Simulation summary

DFT (LDA) run on Mo2H (No. 162) finished: reflectance at 58.4 nm by TDDFT = 43.2 %, reflectance at 30.4 nm by TDDFT = 5.78 %, depth of absorption at 58.4 nm by TDDFT = 5.2 nm, depth of absorption at 30.4 nm by TDDFT = 4.9 nm